DFT-r2SCAN gives SrMoMnP₂ in I4̄m2, no. 119 a formation energy per atom of -0.83 eV/atom. DFT-r2SCAN gives the Hf₃Rh₅–β-Ga₂O₃ (100) interface an interfacial energy of -1.51 J/m².